Calculated properties

Mo1 Ti2 Tl1 (P4/mmm) was studied in DFT-LDA, where its average volume per atom equals 16.7 Å³/atom.

Within r²SCAN + spin-orbit coupling, electrons in LaGaO3 (Pm-3m) is found to have a peak thermoelectric power factor per relaxation time at room temperature of 6.3 ×10¹⁰ W/(m K² s), a peak thermoelectric power factor per relaxation time at 600 K of 16 ×10¹⁰ W/(m K² s) and a peak thermoelectric power factor per relaxation time at 900 K of 24 ×10¹⁰ W/(m K² s).

Within r²SCAN+rVV10, ordered CuAlTe1.5S0.5 (C2) is found to have a formation energy from the elements of -0.51 eV atom⁻¹.

Within r2SCAN meta-GGA, Ag1 Ga1 Mg1 (I4mm) is found to have a plasma energy ħω_p of 7.12 eV, a √⟨v_F²⟩ of 11.5 ×10⁵ m/s, a figure of merit ρ0λ of 12.1 ×10⁻¹⁶ Ω m², an ωp,min of 3.41 eV, an ωp,max of 8.38 eV and a resistivity × MFP along the best axis of 8.99 ×10⁻¹⁶ Ω m².

Within HSE06 hybrid DFT, the (110) ordered AgInTe1.5S0.5 surface (C2) (Ag-terminated, with Te beneath, from the bulk band edges) is found to have a conduction band minimum below the vacuum level of 4.35 eV.

Br1 Po1 Sb1 (P3m1) was studied in r²SCAN+rVV10, where its calculated energy band gap equals 0.42 eV.

Within r2SCAN meta-GGA, Ru1 S1 Se1 (P213) (remark: signs depend on the cell's orientation) is found to have an ionic Pockels tensor component r41^ion of 0.01 pm/V.

Within QSGW, H2 Hf1 Se1 (R3m) (-0.75% (0001) biaxial strain) is found to have a calculated energy band gap of 1.45 eV.

the PbTiO3–Ag0.5K0.5NbO3 heterointerface, pseudomorphic on Ag0.5K0.5NbO3(001) was studied in a dielectric-dependent hybrid + spin-orbit coupling (remark: this method failed a lab check: barrier for electrons), where its conduction band discontinuity ΔEc (positive if higher in the second layer) equals -0.449 eV.

Within r²SCAN+rVV10, non-crystalline Hf–Lu–O–N (35.2 at.% Hf, 3.9 at.% Lu, 30.5 at.% O and 30.5 at.% N) (remark: a learned potential made the glass) is found to have a specific heat capacity in the harmonic approximation at 500 K of 0.283 J/g·K and a specific heat capacity in the harmonic approximation at 600 K of 0.293 J/g·K.

Ba2 Dy1 O6 Sb1 (Fm-3m) was studied in r2SCAN meta-GGA, where its ρ equals 7.24 g/cm³ and its E_compound − E_competing phases equals -110 meV per atom. As measured, it has a density of 7.259 g/cm³ (cubic).

monoclinic CuAl(001) on a hexagonal CuS(0001) substrate was studied in r²SCAN+rVV10, where its ideal work of separation equals 1.60 J m⁻² and its d_min (film–substrate) equals 2.27 Å.

Within r2SCAN meta-GGA, Na2Cu2TeO6 (C2/m) is found to have an a-axis hole mass mh,a of 2.2 m0 and a hole effective mass along the b axis of 12 m0.

CrFe3PtNi (Pm) was studied in MACE-MPA-0 (machine-learned potential), where its frequency of the lowest Γ-point optical mode (negative values denote imaginary frequencies) equals 60.57 cm^-1.

F1 O2 Sb1 (Cc) (calculated at 300 K) was studied in r2SCAN meta-GGA, where its phonon frequency below which 50% of the heat is carried for a grain size of 100 nm equals 93 cm^-1 and its phonon frequency below which 90% of the heat is carried for a grain size of 100 nm equals 159 cm^-1.

Be1 Cd3 S4 (I-42m) was studied in Boltzmann equation in r²SCAN, where its fractional contribution of intermode tunnelling to κph at room temperature from the phonon Boltzmann equation in r2SCAN equals 1.41 %, its lattice thermal conductivity anisotropy ratio κ_max/κ_min at room temperature (BTE, r2SCAN) equals 1.14, its worst-direction phonon thermal conductivity kph at room temperature (Boltzmann transport, r2SCAN) equals 5.90 W/(m K), its mean relative phonon linewidth at room temperature (r2SCAN) equals 1.3 % and its mean phonon thermal conductivity at room temperature calculated with the r2SCAN functional equals 6.44 W/(m K).

Within r²SCAN+rVV10, Cu3 F2 O6 Te2 (C2/m) is found to have a hole effective mass along the b axis of 1.3 m0, an effective hole mass mh along the reciprocal axis a* of 3.0 m0 and an effective hole mass along the crystallographic c axis of 5.4 m0.

Within MS1, the point defect Cr_{Ge} in Ge1 Hf2 (I4/mcm) (1 of 8 replaced) is found to have a ΔE_sub of 3.24 eV.

C12H18Cd2Cl4N6Se2 (P-1) was studied in HSE06+D3(BJ), where its frequency of the lowest Γ-point optical mode (negative values denote imaginary frequencies) equals 39.89 cm^-1.

Within r²SCAN+rVV10, HgGa4Sb4Te (R3m) is found to have a F_vib(50 K) of 23 meV per atom, a F_vib(100 K) of 16 meV per atom, a F_vib(200 K) of -10 meV per atom, a F_vib(298 K) of -48 meV per atom, a F_vib(600 K) of -207 meV per atom and a F_vib(1000 K) of -479 meV per atom.

Within HSE06 hybrid DFT, K2MnBr2F2 (I4/mmm) is found to have a maximum magnitude of the atomic-sphere moment μ(Mn) of 4.32 μB.

Au1 Ba2 P1 (Fm-3m) was studied in DFT (PBEsol), where its me* equals 0.13 m0.

Within r²SCAN+rVV10, Fe1 Mn2 Ni3 Pd3 (R32) (remark: not the ground state) is found to have a net magnetization of 1.51 μ_B/atom.

Within DFT (PBEsol), Al7PAs6 (R3m) (+2% biaxial strain in the (0001) plane) is found to have an average volume per atom of 23.2 Å³/atom.